Calculated properties

crystal  symmetry  functional  unit-cell volume [Å³]  number of atoms in the cell
trigonal ordered Hf0.5Zr0.5N  P3m1, #156  MACE-MPA-0 (machine-learned potential)  191.4  16